First-principles data

crystal, space group, method, result
κ-Al2O3, -, r2SCAN, "spontaneous polarization 27.3 μC/cm²; barrier height for polarisation switching, upper bound 30.1 meV/atom; potential-well depth of the polar phase (upper limit) 30.1 meV/atom; upper limit on the intrinsic ferroelectric switching field E_sw 30.5 MV/cm; energy difference ΔE (non-polar reference minus polar structure) 30.1 meV/atom"
Gd4Al4O11, "Pm, #6", r2SCAN, "spontaneous polarization 0.4 μC/cm²; barrier height for polarisation switching, upper bound 35.9 meV/atom; potential-well depth of the polar phase (upper limit) 35.9 meV/atom; energy difference ΔE (non-polar reference minus polar structure) 35.9 meV/atom"